According to r2SCAN, Ca2PbSnO6 (space group P21/c) has a calculated electronic band gap of 2.0 eV.